Within PBEsol+DMFT, Sr2CuO4 (I4/mmm) (at 8 GPa) is found to have a γ of 1.995 mJ/(mol K²). Ni₅In₃ (Cmmm) was studied in PBEsol+DMFT, where its γ equals 17.952 mJ/(mol K²). Within PBEsol+DMFT, Co₂PtNiAl₂ (P4mm) is found to have a γ of 24.750 mJ/(mol K²). Within PBEsol+DMFT, HfRh₄In₂Si (P4/mmm) is found to have a γ of 8.816 mJ/(mol K²). CoPd₂Se₄ (C2/m) was studied in PBEsol+DMFT, where its γ equals 11.571 mJ/(mol K²). Within PBEsol+DMFT, Hf₂CoAl₃ (Cmmm) (with the lattice vectors of Ti₂CoAl₃) is found to have a γ of 13.290 mJ/(mol K²). Within PBEsol+DMFT, MnB₄ (Immm) ((100) plane strained biaxially by -1.2%) is found to have a γ of 11.885 mJ/(mol K²). Within PBEsol+DMFT, V₄WAl (P4/mmm) is found to have a γ of 12.222 mJ/(mol K²). Within PBEsol+DMFT, a (100)-oriented slab of Hf₂Co₂In (thickness: approx. 7 Å, indexing: ordered cell) is found to have a γ of 10.695 mJ/(mol K²). Ni₂Si₃ (P6₃/mmc) was studied in PBEsol+DMFT, where its γ equals 3.220 mJ/(mol K²). HfMoN₂ (Pmma) was studied in PBEsol+DMFT, where its γ equals 2.552 mJ/(mol K²). The (100) surface of Ca2Ir2Ni (Immm) (4.3 Å film) was studied in PBEsol+DMFT, where its γ equals 13.430 mJ/(mol K²). Pb₂SnNb₃O₉ (Cmmm) ([100]–[001] shear strain: +2.25%) was studied in PBEsol+DMFT, where its γ equals 16.86 mJ/(mol K²). Within PBEsol+DMFT, La₂ZrTiSi₂ (P4̄m2) is found to have a γ of 23.622 mJ/(mol K²). MoBr₆ (R3̄) (under 8 GPa) was studied in PBEsol+DMFT, where its γ equals 1.701 mJ/(mol K²). Within PBEsol+DMFT, Ti₂WCu (Fm3̄m) is found to have a γ of 7.848 mJ/(mol K²). ordered CoSi₁.₅Ge₀.₅ (Pn3̄m) was studied in PBEsol+DMFT, where its γ equals 2.199 mJ/(mol K²). Within PBEsol+DMFT, Nb2Mn (I4/mmm) is found to have a γ of 4.695 mJ/(mol K²). V₂Pt₃S₄Se₆ (P3m1) ((0001) plane strained biaxially by +1.5%) was studied in PBEsol+DMFT, where its γ equals 135.51 mJ/(mol K²). The (101̄0) surface plane of heazlewoodite-type Ni₃Se₂ (film thickness 5.1 Å) was studied in PBEsol+DMFT, where its γ equals 25.280 mJ/(mol K²). Within PBEsol+DMFT, the (111) surface plane of RhIn₂ (Fm3̄m) (film thickness 10.9 Å) is found to have a γ of 4.143 mJ/(mol K²). The (11-20) surface of PdNi6 (R-3m) (3.8 Å film) was studied in PBEsol+DMFT, where its γ equals 286.65 mJ/(mol K²). TiIr (Cmmm) was studied in PBEsol+DMFT, where its γ equals 3.812 mJ/(mol K²). Within PBEsol+DMFT, TiZnIn₂ (P4/mmm) is found to have a γ of 3.676 mJ/(mol K²). Within PBEsol+DMFT, Y₂Ni₂Al (Immm) is found to have a γ of 8.930 mJ/(mol K²). Z-phase NbCrN was studied in PBEsol+DMFT, where its γ equals 2.997 mJ/(mol K²). Within PBEsol+DMFT, Co₂NiPt₇Pd₂ (I4mm) is found to have a γ of 168.5 mJ/(mol K²). Within PBEsol+DMFT, NbTaCo₃Ir (R3m) is found to have a γ of 35.736 mJ/(mol K²). CoPt (I41/amd) was studied in PBEsol+DMFT, where its γ equals 29.14 mJ/(mol K²). Within PBEsol+DMFT, BaFe2Ga5 (C2/m) is found to have a γ of 33.128 mJ/(mol K²). Within PBEsol+DMFT, TiVS2Te2 (P-6m2) is found to have a γ of 24.546 mJ/(mol K²). Within PBEsol+DMFT, Fe₅Zn₂Si (Cmmm) (remark: not the ground state) is found to have a γ of 130.96 mJ/(mol K²).